Computed values

According to r2SCAN+rVV10, a-Te53Si35In12 (remark: a learned potential made the glass) has a phonon entropy at 300 K of 4.82 k_B per atom and a vibrational zero-point energy of 31.8 meV per atom.
According to r2SCAN+rVV10, ruthenium(III) bromide (RuBr3) (P63/mcm, No. 193) has a constant-volume heat capacity (Cv, 50 K) of 37.2 J/(mol K), a constant-volume heat capacity (Cv, 100 K) of 68.8 J/(mol K), a constant-volume heat capacity (Cv, 200 K) of 89.6 J/(mol K), a constant-volume heat capacity (Cv, 298 K) of 94.8 J/(mol K), a constant-volume heat capacity (Cv, 600 K) of 98.4 J/(mol K) and a constant-volume heat capacity (Cv, 1000 K) of 99.2 J/(mol K).
According to DFT (r2SCAN), Ca2Pd4Zn5 (Fmmm, No. 69) has an energy above the hull (EAH) of 40 meV per atom, a cohesion energy of 3.11 eV atom⁻¹, a total DOS at the Fermi energy of 0.32 per eV per atom, a bare electronic specific heat coefficient γ of 8.2 mJ/(mol K²) and a D_calc of 6.86 g/cm3.
According to PBEsol+DMFT, Zr3Pd3Al2Ga (Amm2, No. 38) has an electronic specific heat coefficient Cel/T of 7.830 mJ/(mol K²).